DFT results

compound	space group	method	birefringence	refractive index
orthorhombic Rb2PtAs2	No. 63	r²SCAN, of the electrons alone, at long wavelengths	0.765	2.720